Computed values

compound & symmetry & method & computed direct band gap [eV] & computed band gap with SOC [eV] \\
\hline
C5H13Cl3N2Zn & P21 & HSE06 hybrid DFT & 6.76 & 6.70 \\
FInO4Se & C2/m, no. 12 & HSE06 hybrid DFT & 4.60 & 4.60 \\